Computed values

Crystal & Symmetry & Case & Functional & Cleavage energy [J/m2] \\
\hline
WSnS$_{4}$ & Cm, #8 & two-dimensional crystal, 3-layer & r2SCAN+rVV10 & 0.33 \\